DFT results

formula, space group, theory, nearest neighbours (H–O) [Å], nearest neighbours (C–O) [Å], nearest neighbours (Li–O) [Å], nearest neighbours (Ni–O) [Å]
Li2Ni(CO3)2·4H2O, P21/c, r²SCAN+U+rVV10, 0.99, 1.28, 1.92, 2.05